crystal; symmetry; case; theory; result
ZrCoC; P-62m; (10-10) surface, 5.1 Å film; r2SCAN+rVV10; "density of states within about 0.2 eV of the Fermi level 0.471 states/eV per atom; largest spin moment on one atom 1.655 μB"
C16H12I2N4; P21/c; -; r2SCAN+rVV10 shifted to the HSE06 gap; "refractive index at long wavelengths 1.95; electronic permittivity 3.80; refractive index at 589 nm 2.15; birefringence at long wavelengths 0.584; birefringence at 589 nm 0.762; onset of direct absorption at 1 per μm 2.23 eV"